crystal; symmetry; method; result
BaCaAg; P21/c; r²SCAN; cell volume (Z = 4) 457.3 Å³
cubic TiCeBa2O6; Fm-3m; PBEsol; "cell volume 585.2 Å³; number of atoms in the cell 40"
orthorhombic Ga6PdCr5; Immm; r²SCAN; cell volume (Z = 2) 353.8 Å³
hexagonal Ga2Zr; P6/mmm; HSE06; cell volume (3 atoms) 53.17 Å³
monoclinic Hf2O3Se; P2_1/c; r²SCAN+rVV10; "cell volume (24 atoms) 313.9 Å³; volume per atom 13.08 Å³"
Zn3AlSb3; P3; r²SCAN+rVV10; "cell volume 1821 Å³; number of atoms in the cell 77"
MnFe3Co2Pd4; Pmm2; r²SCAN; "cell volume (10 atoms) 134.6 Å³; volume per atom 13.46 Å³"
SnHgSe2; I-42d; HSE06; cell volume (16 atoms) 540.8 Å³